First-principles data

Formula, Space group, Method, Number of electrons in occupied 4s states per Ga atom, Centroid of the occupied Ga 4s PDOS (E_F = 0) [eV], Number of electrons in occupied 4p states per Ga atom, Centroid of the occupied Ga 4p PDOS (E_F = 0) [eV], Number of electrons in occupied 3p states per Al atom, Centroid of the occupied Al 3p PDOS (E_F = 0) [eV]
intermetallic Ga₅Al₇, C2/m, r2SCAN, 1.2, -5.49, 2.0, -4.55, 1.9, -4.69